MgAuZn2Se4 (space group #121), biaxially strained by +1.2% in the (001) plane by BLYP -> volume 27.3 Å³/atom
LaMg14Al (space group #187) by r²SCAN -> width of hyperbolic range 0.00 eV, mean interband ε2 from 800 to 2500 nm 81
MnFe3Pd (space group I4mm) by GGA-PBEsol -> volume 12.2 Å³/atom
Zr3InS (space group #63) by r²SCAN -> shear modulus 51.0 GPa, Young's modulus 134 GPa, Poisson ratio 0.31, density 6.61 g/cm³, hydrostatic bulk modulus 119 GPa, universal anisotropy index 1.5
BaHfV2O8 (space group P-3m1), holes by r2SCAN + SOC -> Seebeck coefficient at 600 K (doping 1e+18 per cm³) 738 μV/K, Seebeck coefficient at 600 K (doping 1e+19 per cm³) 540 μV/K, Seebeck coefficient at 600 K (doping 1e+20 per cm³) 344 μV/K, Seebeck coefficient at 600 K (doping 1e+21 per cm³) 170 μV/K
ZnBe2S3 (space group #43), Li dopant on a Zn site (Li_Zn), under the most favorable growth conditions for the defect by r2SCAN with HSE06 band edges (remark: further charges may be stable) -> formation energy with Fermi level at valence band top (charge +1) 1.40 eV, formation energy with Fermi level at valence band top (charge 0) 1.24 eV, formation energy with Fermi level at valence band top (charge -1) 1.80 eV
NiAsP (space group #14) by r²SCAN -> states at the Fermi level per eV per atom of its element (Ni 3d) 0.31, states at the Fermi level per eV per atom of its element (As 4s) 0.042, states at the Fermi level per eV per atom of its element (As 4p) 0.22, states at the Fermi level per eV per atom of its element (P 3p) 0.20
C17H17BrO4 (space group P-1) by r2SCAN + SOC -> r2SCAN gap with the coupling 3.02 eV
HgCdS2 (space group Pna21), (010) surface, ending in HgCdS2 over HgCdS2, from the bulk band edges by HSE -> surface ionization energy 6.21 eV
VGaO2(11-20) surface (space group #166), 8.3-Å-thick slab by HSE -> theoretical band gap 0.00 eV
Rh2InSi2 (space group #139) by r²SCAN -> unscreened plasma energy of free electrons 5.14 eV, least unscreened plasma energy over polarisations 3.90 eV, lowest plasmon 17.94 eV, sunlight absorbed by an opaque piece 47 %, daylight through a 10 nm film 34 %, width of hyperbolic range 0.00 eV
Ca3Ag2Al (space group P4/mmm) by r²SCAN (remark: metallic, and in good metals electrons carry most of the heat) -> bulk over shear modulus 1.83, longitudinal sound speed 4.18 km/s, transverse sound speed 2.35 km/s, mean sound speed 2.61 km/s, Debye temperature 265 K, minimum lattice thermal conductivity 0.57 W/(m K)